DFT results

We ran r²SCAN on BaAu$_{4}$Ga$_{4}$ intermetallic (space group P4$_{2}$/nmc) and found that its DOS(E$_{F}$) is 0.40 per eV per atom.

We ran r²SCAN on ZrCuGa$_{2}$ intermetallic (space group Cmcm) and found that its second-order elastic constant C$_{44}$ is 11.6 GPa, its second-order elastic constant C$_{55}$ is 113 GPa and its second-order elastic constant C$_{66}$ is 65.9 GPa.

We ran GGA-PBEsol on CeCoGe (space group P4/nmm) and found that its mean surface energy of the equilibrium morphology is 1.03 J m-2, its fraction of the Wulff shape covered by the predominant {hkl} family is 38 %, its equilibrium morphology flatness is 1.832, its elongation ratio of the Wulff shape is 1, its equilibrium crystal shape (ECS) sphericity Ψ is 0.86 and its nanoparticle formation energy (size 5 nm) is -0.414 eV per atom.

We ran PET-OMAD-S (machine-learned potential) on Li2BeS2 (space group Ibam) and found that its Debye temperature derived from elastic moduli is 484.0 K.

We ran r²SCAN on lanthanum palladium copper germanide (La$_{2}$PdCuGe$_{4}$) (space group Amm2) and found that its Re(ε) at 633 nm is -1.0 and its optical dielectric constant (imaginary part, 633 nm) is 18.

When ErCo9Si2 (space group I41/amd) is calculated with r²SCAN, the total magnetization excluding 4f moments is 12.58 μB per formula unit, the magnetic polarization J with 4f moments omitted is 1.01 T and the degree of spin polarisation at the Fermi energy in per cent (4f moments omitted) is -47.

We ran r²SCAN on nickel sulfide (Ni$_{5}$S$_{8}$) (space group F-43m) and found that its cell volume per atom is 15.9 Å3/atom.

When a Pm-3m lead titanate (100)/Pnma strontium zirconate (010) stack is calculated with r2SCAN+rVV10, the work of separation W$_{sep}$ is 3.04 J m-2, the shortest distance across the interface is 1.91 Å and the interface dipole is 2.11 eV.

When Cs3KTl2H6 (space group P-3m1) is calculated with r2SCAN+rVV10 shifted to the HSE06 gap, the calculated absorption onset relative to the band gap is 0.53 eV, the lowest photon energy with direct absorption coefficient α$_{dir}$ ≥ 10 μm⁻¹ is 2.85 eV, the direct absorption coefficient at 589 nm is 0.00 per μm and the ideal solar cell efficiency η (thickness L = 0.5 μm, direct absorption) is 8.2 %.

We ran r2SCAN+rVV10 on C$_{20}$H$_{26}$Cl$_{4}$F$_{2}$N$_{8}$P$_{4}$ (space group P-1) and found that its average QTAIM atomic volume of C is 9.5 Å³, its average QTAIM atomic volume of H is 6.5 Å³, its average QTAIM atomic volume of P is 4.0 Å³, its average QTAIM atomic volume of N is 15.3 Å³, its average QTAIM atomic volume of Cl is 31.7 Å³ and its average QTAIM atomic volume of F is 16.1 Å³.

When Ti$_{5}$In$_{6}$ intermetallic (space group Immm) is calculated with r²SCAN, the formation energy from the elements is -0.18 eV per atom.

We ran r²SCAN on MnGaAl intermetallic (space group Amm2) (remark: doubtful) and found that its Hill shear modulus is 65.86 GPa, its VRH-averaged elastic modulus E is 160.4 GPa, its ν (Hill average) is 0.218, its polycrystalline longitudinal elastic wave velocity v$_{l}$ is 5.944 km s⁻¹, its transverse acoustic velocity v$_{T}$ in polycrystalline form is 3.569 km s⁻¹ and its Debye temperature derived from elastic moduli is 464.2 K.

When Ga$_{4}$PAsSb$_{2}$ (space group Pmm2) is calculated with SevenNet-0+D3(BJ) (machine-learned potential) (remark: without LO-TO splitting), the ω$_{max}$(Γ) is 315 cm⁻¹.

We ran r2SCAN+rVV10 on Rb3Pr2PmS6 (space group C2/m) and found that its average QTAIM atomic volume of Rb is 27.9 Å³, its average QTAIM atomic volume of Pr is 20.1 Å³, its average QTAIM atomic volume of Pm is 18.8 Å³ and its average QTAIM atomic volume of S is 34.7 Å³.

We ran r²SCAN on plutonium iridium silicide (PuIr$_{6}$Si$_{4}$) (space group P-6m2) and found that its NN Ir–Si separation is 2.40 Å and its NN Pu–Si separation is 3.07 Å.

We ran r2SCAN+rVV10 on Zn$_{0.71}$Ge$_{0.15}$W$_{0.14}$O$_{1.43}$ glass (remark: a learned potential made the glass) and found that its κ$_{min}$ (Cahill-Pohl, 300 K) is 0.86 W m-1 K-1, its high-temperature k$_{min}$ from the Cahill model is 0.95 W m-1 K-1, its longitudinal sound speed c$_{L}$ is 4.56 km s⁻¹ and its shear wave speed is 2.31 km s⁻¹.